DFT results

r²SCAN+rVV10 predicts that Ta<sub>2</sub>Se (001) (P4/nmm, #129) (outermost layer Se, subsurface Ta) has a surface energy σ of 0.3 J m-2.
HISS gives the (001) surface of In2Al (C2/c) (6.7 Å film) (remark: doubtful: it includes the strain energy of another functional's geometry) a surface energy σ of 0.5 J m-2.
TM predicts that Ga<sub>2</sub>CuRu (110) (P4/mmm, #123) (6.6 Å film) (remark: doubtful: it includes the strain energy of another functional's geometry) has a surface energy σ of 1.6 J m-2.
r²SCAN+rVV10 predicts that CoC<sub>4</sub>N<sub>2</sub>H<sub>4</sub>Cl<sub>2</sub> (021) (Cmmm, #65) (outermost layer 2 H, subsurface C<sub>2</sub>Cl) has a surface energy σ of 0.3 J m-2.
r²SCAN+rVV10 gives the (121) surface of CaHgSn2P4 (I-4) a surface energy σ of 0.7 J m-2.
r²SCAN gives Ti<sub>2</sub>In<sub>2</sub>O<sub>7</sub> (331) (Fd-3m, #227) a surface energy σ of 1.0 J m-2.
r²SCAN predicts that Ti<sub>4</sub>As<sub>3</sub> (611) (I-43d, #220) has a surface energy σ of 1.4 J m-2.
r²SCAN predicts that Th<sub>2</sub>C (100) (Fd-3m, #227) has a surface energy σ of 1.0 J m-2.
HSE gives AlMoHf<sub>6</sub> (100) (I4/mmm, #139) (9.0 Å film) (remark: doubtful: it includes the strain energy of another functional's geometry) a surface energy σ of 1.9 J m-2.
r²SCAN+rVV10 gives As<sub>16</sub>S<sub>17</sub> (011) (P2, #3) a surface energy σ of 0.2 J m-2.
r²SCAN predicts that Ni<sub>5</sub>Sr (100) (Cmcm, #63) has a surface energy σ of 1.5 J m-2.
r²SCAN predicts that RuCo<sub>4</sub>La (131) (Cmmm, #65) has a surface energy σ of 1.8 J m-2.
MACE-MPA-0 (machine-learned potential) gives a (100)-oriented surface of indium tantalate (InTaO<sub>4</sub>) (Cmmm, #65) (10.1 Å film) a surface energy σ of 1.8 J m-2.
r²SCAN+U predicts that ilmenite-type MnZnO<sub>3</sub> (0001) has a surface energy σ of 0.7 J m-2.
r²SCAN+rVV10 predicts that MgCu<sub>2</sub>Cs<sub>2</sub>I<sub>3</sub>Br<sub>3</sub> (102) (P2<sub>1</sub>/m, #11) has a surface energy σ of 0.2 J m-2.
r²SCAN+rVV10 predicts that Tl<sub>4</sub>Sb<sub>4</sub>TeS<sub>7</sub> (101) (P1, #1) has a surface energy σ of 0.3 J m-2.